{"compound": "monoclinic Li2SnS3(001) surface", "space_group": "C2/c", "system": "top layer a half-occupied layer of Li, then 3 S", "method": "r²SCAN", "mean of the two principal surface stresses (tension positive) [N/m]": -0.6}
{"compound": "trigonal CaMg2Sb2(10-11) surface", "space_group": "P-3m1", "system": "top layer Mg, then Sb", "method": "r2SCAN+rVV10", "mean of the two principal surface stresses (tension positive) [N/m]": 0.4}
{"compound": "tetragonal CuGaAl4Se8(001) surface", "space_group": "P-42m", "system": "top layer a half-occupied layer of Cu, then 2 Se", "method": "r²SCAN", "mean of the two principal surface stresses (tension positive) [N/m]": 0.1}
{"compound": "La4PTe2S", "space_group": "P2/m", "system": "(001) surface, ending in half a plane of Te over 2 La", "method": "r2SCAN+rVV10", "mean of the two principal surface stresses (tension positive) [N/m]": 0.7}
{"compound": "trigonal AgIrSbO6(10-10) surface", "space_group": "P-31c", "system": "top layer Sb (out of IrSb), then a half-occupied layer of O, a half-occupied layer of O, Ir (out of IrSb) and Ag2O4", "method": "r²SCAN", "mean of the two principal surface stresses (tension positive) [N/m]": 0.9}
{"compound": "tetragonal CaAu5Zn(100) surface", "space_group": "I-4m2", "system": "top layer 2 Au, then CaAuZn", "method": "r²SCAN", "mean of the two principal surface stresses (tension positive) [N/m]": 1.3}
{"compound": "L21 Co2ZnGe(100) surface", "system": "top layer a half-occupied layer of ZnGe, then 2 Co", "method": "r²SCAN", "mean of the two principal surface stresses (tension positive) [N/m]": 1.6}
{"compound": "L12 Cu3Al(110) surface", "space_group": "Pm-3m", "system": "top layer a half-occupied layer of CuAl, then 2 Cu", "method": "r²SCAN", "mean of the two principal surface stresses (tension positive) [N/m]": 1.8}
{"compound": "BaPd2Sb2", "space_group": "P4/nmm", "system": "(100) surface, ending in BaPd2Sb2 over BaPd2Sb2", "method": "r²SCAN", "mean of the two principal surface stresses (tension positive) [N/m]": 1.6}
{"compound": "orthorhombic Ge3O4(100) surface", "space_group": "Pbam", "system": "top layer GeO, then O", "method": "r²SCAN", "mean of the two principal surface stresses (tension positive) [N/m]": -1.2}
{"compound": "LiYbAs", "space_group": "Pnma", "system": "(101) surface, ending in Li over As", "method": "r²SCAN", "mean of the two principal surface stresses (tension positive) [N/m]": 1.2}
{"compound": "CoSi2", "space_group": "Cmce", "system": "(201) surface, ending in Si over Co2Si2", "method": "r²SCAN", "mean of the two principal surface stresses (tension positive) [N/m]": 1.5}